Simulation summary

Within PBEsol, Na2TiAlTe4 (space group P-3m1) (superlattice, 1/1 stacking) is found to have a formation energy of -0.70 eV per atom.

Within r2SCAN + spin-orbit coupling, wurtzite BAs (space group P63mc) is found to have a undoped Seebeck coefficient (900 K) of -181 μV/K.